When orthorhombic Sc5MnIr6 (Immm, no. 71) is calculated with r²SCAN (remark: metallic, and in good metals electrons carry most of the heat), the bulk-to-shear modulus ratio is 2.22, the longitudinal wave velocity is 4.88 km s⁻¹, the shear sound velocity is 2.59 km s⁻¹, the Debye-averaged speed of sound is 2.89 km s⁻¹, the characteristic Debye temperature Θ is 341 K and the amorphous limit of the lattice thermal conductivity is 0.88 W/m·K. We ran r²SCAN on orthorhombic CsCu5Se3 (Pmma, no. 51) and found that its bulk-to-shear modulus ratio is 2.67, its longitudinal wave velocity is 2.88 km s⁻¹, its shear sound velocity is 1.44 km s⁻¹, its Debye-averaged speed of sound is 1.62 km s⁻¹, its characteristic Debye temperature Θ is 176 K and its amorphous limit of the lattice thermal conductivity is 0.43 W/m·K. When rhombohedral Zn3Ga2Se6 (R3, no. 146) is calculated with r²SCAN, the bulk-to-shear modulus ratio is 1.76, the longitudinal wave velocity is 3.99 km s⁻¹, the shear sound velocity is 2.27 km s⁻¹, the Debye-averaged speed of sound is 2.52 km s⁻¹, the characteristic Debye temperature Θ is 260 K and the amorphous limit of the lattice thermal conductivity is 0.57 W/m·K. When monoclinic CaYIr (C2/m, no. 12) is calculated with r²SCAN (remark: metallic, and in good metals electrons carry most of the heat), the bulk-to-shear modulus ratio is 1.95, the longitudinal wave velocity is 3.39 km s⁻¹, the shear sound velocity is 1.87 km s⁻¹, the Debye-averaged speed of sound is 2.08 km s⁻¹, the characteristic Debye temperature Θ is 208 K and the amorphous limit of the lattice thermal conductivity is 0.44 W/m·K. When tetragonal La3BiCu2O8 (P4mm, no. 99) is calculated with r²SCAN, the bulk-to-shear modulus ratio is 2.38, the longitudinal wave velocity is 5.38 km s⁻¹, the shear sound velocity is 2.79 km s⁻¹, the Debye-averaged speed of sound is 3.12 km s⁻¹, the characteristic Debye temperature Θ is 384 K and the amorphous limit of the lattice thermal conductivity is 1.0 W/m·K. We ran r²SCAN on tetragonal LiEuPS4 (I41/acd, no. 142) and found that its bulk-to-shear modulus ratio is 1.84, its longitudinal wave velocity is 3.91 km s⁻¹, its shear sound velocity is 2.19 km s⁻¹, its Debye-averaged speed of sound is 2.44 km s⁻¹, its characteristic Debye temperature Θ is 254 K and its amorphous limit of the lattice thermal conductivity is 0.57 W/m·K. When orthorhombic Ni2Se (Cmcm, no. 63) is calculated with r2SCAN+rVV10 (remark: metallic, and in good metals electrons carry most of the heat), the bulk-to-shear modulus ratio is 1.51, the longitudinal wave velocity is 3.67 km s⁻¹, the shear sound velocity is 2.17 km s⁻¹, the Debye-averaged speed of sound is 2.41 km s⁻¹, the characteristic Debye temperature Θ is 288 K and the amorphous limit of the lattice thermal conductivity is 0.72 W/m·K. We ran r2SCAN+U+rVV10 on rhombohedral Mg3MnBr8 (R-3m, no. 166) and found that its bulk-to-shear modulus ratio is 1.78, its longitudinal wave velocity is 3.07 km s⁻¹, its shear sound velocity is 1.74 km s⁻¹, its Debye-averaged speed of sound is 1.94 km s⁻¹, its characteristic Debye temperature Θ is 193 K and its amorphous limit of the lattice thermal conductivity is 0.41 W/m·K. We ran r²SCAN on monoclinic La4Pd5Au2 (P2/m, no. 10) (remark: metallic, and in good metals electrons carry most of the heat) and found that its bulk-to-shear modulus ratio is 3.53, its longitudinal wave velocity is 3.57 km s⁻¹, its shear sound velocity is 1.62 km s⁻¹, its Debye-averaged speed of sound is 1.83 km s⁻¹, its characteristic Debye temperature Θ is 191 K and its amorphous limit of the lattice thermal conductivity is 0.47 W/m·K. When triclinic BaAuF6 (P-1, no. 2) is calculated with r²SCAN, the bulk-to-shear modulus ratio is 1.81, the longitudinal wave velocity is 3.37 km s⁻¹, the shear sound velocity is 1.90 km s⁻¹, the Debye-averaged speed of sound is 2.11 km s⁻¹, the characteristic Debye temperature Θ is 257 K and the amorphous limit of the lattice thermal conductivity is 0.67 W/m·K. When Zn3(AsO4)2·8H2O (C2/m) is calculated with r2SCAN+rVV10, the bulk-to-shear modulus ratio is 1.75, the longitudinal wave velocity is 5.13 km s⁻¹, the shear sound velocity is 2.92 km s⁻¹, the Debye-averaged speed of sound is 3.24 km s⁻¹, the characteristic Debye temperature Θ is 479 K and the amorphous limit of the lattice thermal conductivity is 1.5 W/m·K. When ScPt2Cu (P4/mmm) is calculated with r²SCAN (remark: metallic, and in good metals electrons carry most of the heat), the bulk-to-shear modulus ratio is 2.39, the longitudinal wave velocity is 4.59 km s⁻¹, the shear sound velocity is 2.38 km s⁻¹, the Debye-averaged speed of sound is 2.66 km s⁻¹, the characteristic Debye temperature Θ is 321 K and the amorphous limit of the lattice thermal conductivity is 0.85 W/m·K. When DyNi12B6 (R-3m) is calculated with r²SCAN (remark: metallic, and in good metals electrons carry most of the heat), the bulk-to-shear modulus ratio is 2.04, the longitudinal wave velocity is 6.56 km s⁻¹, the shear sound velocity is 3.58 km s⁻¹, the Debye-averaged speed of sound is 3.99 km s⁻¹, the characteristic Debye temperature Θ is 554 K and the amorphous limit of the lattice thermal conductivity is 1.7 W/m·K. When Mg3Ir2Si (Fd-3m) is calculated with r²SCAN (remark: metallic, and in good metals electrons carry most of the heat), the bulk-to-shear modulus ratio is 1.85, the longitudinal wave velocity is 5.21 km s⁻¹, the shear sound velocity is 2.92 km s⁻¹, the Debye-averaged speed of sound is 3.25 km s⁻¹, the characteristic Debye temperature Θ is 382 K and the amorphous limit of the lattice thermal conductivity is 0.96 W/m·K. We ran r²SCAN on tetragonal VCoAl2 (P4/mmm, no. 123) (remark: metallic, and in good metals electrons carry most of the heat) and found that its bulk-to-shear modulus ratio is 1.51, its longitudinal wave velocity is 7.45 km s⁻¹, its shear sound velocity is 4.42 km s⁻¹, its Debye-averaged speed of sound is 4.89 km s⁻¹, its characteristic Debye temperature Θ is 624 K and its amorphous limit of the lattice thermal conductivity is 1.7 W/m·K. When CsGeI3 (R3m) is calculated with r2SCAN+rVV10, the bulk-to-shear modulus ratio is 1.54, the longitudinal wave velocity is 2.37 km s⁻¹, the shear sound velocity is 1.40 km s⁻¹, the Debye-averaged speed of sound is 1.55 km s⁻¹, the characteristic Debye temperature Θ is 133 K and the amorphous limit of the lattice thermal conductivity is 0.24 W/m·K. We ran r²SCAN on tetragonal Ti5RuZn4 (P4/mmm, no. 123) (remark: metallic, and in good metals electrons carry most of the heat) and found that its bulk-to-shear modulus ratio is 2.00, its longitudinal wave velocity is 5.69 km s⁻¹, its shear sound velocity is 3.12 km s⁻¹, its Debye-averaged speed of sound is 3.48 km s⁻¹, its characteristic Debye temperature Θ is 419 K and its amorphous limit of the lattice thermal conductivity is 1.1 W/m·K. We ran r²SCAN on tetragonal La2Nb2O5S2 (I4/mmm, no. 139) (remark: metallic, and in good metals electrons carry most of the heat) and found that its bulk-to-shear modulus ratio is 2.39, its longitudinal wave velocity is 6.18 km s⁻¹, its shear sound velocity is 3.20 km s⁻¹, its Debye-averaged speed of sound is 3.59 km s⁻¹, its characteristic Debye temperature Θ is 414 K and its amorphous limit of the lattice thermal conductivity is 1.1 W/m·K. We ran r²SCAN on tetragonal Mg2Ir4In2B (I4/mmm, no. 139) (remark: metallic, and in good metals electrons carry most of the heat) and found that its bulk-to-shear modulus ratio is 2.57, its longitudinal wave velocity is 4.48 km s⁻¹, its shear sound velocity is 2.27 km s⁻¹, its Debye-averaged speed of sound is 2.54 km s⁻¹, its characteristic Debye temperature Θ is 305 K and its amorphous limit of the lattice thermal conductivity is 0.82 W/m·K. We ran r²SCAN on Ti4SbPN2 (P-6m2) (remark: metallic, and in good metals electrons carry most of the heat) and found that its bulk-to-shear modulus ratio is 2.52, its longitudinal wave velocity is 6.83 km s⁻¹, its shear sound velocity is 3.48 km s⁻¹, its Debye-averaged speed of sound is 3.90 km s⁻¹, its characteristic Debye temperature Θ is 490 K and its amorphous limit of the lattice thermal conductivity is 1.4 W/m·K. We ran r2SCAN+U on triclinic Co2Fe3Sb(PO4)6 (P1, no. 1) and found that its bulk-to-shear modulus ratio is 2.46, its longitudinal wave velocity is 7.72 km s⁻¹, its shear sound velocity is 3.97 km s⁻¹, its Debye-averaged speed of sound is 4.44 km s⁻¹, its characteristic Debye temperature Θ is 575 K and its amorphous limit of the lattice thermal conductivity is 1.6 W/m·K. When orthorhombic ScHf3 (Imm2, no. 44) is calculated with r²SCAN (remark: metallic, and in good metals electrons carry most of the heat), the bulk-to-shear modulus ratio is 1.57, the longitudinal wave velocity is 4.08 km s⁻¹, the shear sound velocity is 2.40 km s⁻¹, the Debye-averaged speed of sound is 2.66 km s⁻¹, the characteristic Debye temperature Θ is 279 K and the amorphous limit of the lattice thermal conductivity is 0.62 W/m·K. When orthorhombic KSi2BO6 (P212121, no. 19) is calculated with r²SCAN, the bulk-to-shear modulus ratio is 1.17, the longitudinal wave velocity is 6.92 km s⁻¹, the shear sound velocity is 4.37 km s⁻¹, the Debye-averaged speed of sound is 4.81 km s⁻¹, the characteristic Debye temperature Θ is 621 K and the amorphous limit of the lattice thermal conductivity is 1.6 W/m·K. When monoclinic RhBiAs (P21/c, no. 14) is calculated with r²SCAN (remark: metallic, and in good metals electrons carry most of the heat), the bulk-to-shear modulus ratio is 1.79, the longitudinal wave velocity is 4.44 km s⁻¹, the shear sound velocity is 2.51 km s⁻¹, the Debye-averaged speed of sound is 2.79 km s⁻¹, the characteristic Debye temperature Θ is 302 K and the amorphous limit of the lattice thermal conductivity is 0.69 W/m·K. When cubic NaBa4Bi3O12 (Im-3m, no. 229) is calculated with r²SCAN, the bulk-to-shear modulus ratio is 1.66, the longitudinal wave velocity is 5.02 km s⁻¹, the shear sound velocity is 2.90 km s⁻¹, the Debye-averaged speed of sound is 3.22 km s⁻¹, the characteristic Debye temperature Θ is 383 K and the amorphous limit of the lattice thermal conductivity is 0.96 W/m·K. When monoclinic PdTe5 (P2/m, no. 10) is calculated with r2SCAN+rVV10 (remark: metallic, and in good metals electrons carry most of the heat), the bulk-to-shear modulus ratio is 2.05, the longitudinal wave velocity is 3.11 km s⁻¹, the shear sound velocity is 1.69 km s⁻¹, the Debye-averaged speed of sound is 1.89 km s⁻¹, the characteristic Debye temperature Θ is 184 K and the amorphous limit of the lattice thermal conductivity is 0.39 W/m·K. When monoclinic C5H4MgN2O5 (P21, no. 4) is calculated with r2SCAN+rVV10, the bulk-to-shear modulus ratio is 2.36, the longitudinal wave velocity is 5.54 km s⁻¹, the shear sound velocity is 2.88 km s⁻¹, the Debye-averaged speed of sound is 3.22 km s⁻¹, the characteristic Debye temperature Θ is 449 K and the amorphous limit of the lattice thermal conductivity is 1.4 W/m·K. When C24H24MnN6O8S2 (P-1) is calculated with r2SCAN+rVV10, the bulk-to-shear modulus ratio is 2.40, the longitudinal wave velocity is 4.78 km s⁻¹, the shear sound velocity is 2.47 km s⁻¹, the Debye-averaged speed of sound is 2.77 km s⁻¹, the characteristic Debye temperature Θ is 395 K and the amorphous limit of the lattice thermal conductivity is 1.2 W/m·K. We ran r²SCAN on orthorhombic Sc3In5 (Cmmm, no. 65) (remark: metallic, and in good metals electrons carry most of the heat) and found that its bulk-to-shear modulus ratio is 1.86, its longitudinal wave velocity is 4.28 km s⁻¹, its shear sound velocity is 2.40 km s⁻¹, its Debye-averaged speed of sound is 2.67 km s⁻¹, its characteristic Debye temperature Θ is 281 K and its amorphous limit of the lattice thermal conductivity is 0.63 W/m·K. We ran r²SCAN on cubic LuBe13 (Fm-3c, no. 226) (remark: metallic, and in good metals electrons carry most of the heat) and found that its bulk-to-shear modulus ratio is 0.87, its longitudinal wave velocity is 8.80 km s⁻¹, its shear sound velocity is 5.93 km s⁻¹, its Debye-averaged speed of sound is 6.48 km s⁻¹, its characteristic Debye temperature Θ is 920 K and its amorphous limit of the lattice thermal conductivity is 2.6 W/m·K. We ran r²SCAN on orthorhombic Zr5Sn (Cmmm, no. 65) (remark: metallic, and in good metals electrons carry most of the heat) and found that its bulk-to-shear modulus ratio is 2.42, its longitudinal wave velocity is 4.66 km s⁻¹, its shear sound velocity is 2.41 km s⁻¹, its Debye-averaged speed of sound is 2.70 km s⁻¹, its characteristic Debye temperature Θ is 283 K and its amorphous limit of the lattice thermal conductivity is 0.66 W/m·K. When YCu4Al8Si (I4/mmm) is calculated with r²SCAN (remark: metallic, and in good metals electrons carry most of the heat), the bulk-to-shear modulus ratio is 1.53, the longitudinal wave velocity is 6.86 km s⁻¹, the shear sound velocity is 4.05 km s⁻¹, the Debye-averaged speed of sound is 4.49 km s⁻¹, the characteristic Debye temperature Θ is 528 K and the amorphous limit of the lattice thermal conductivity is 1.3 W/m·K.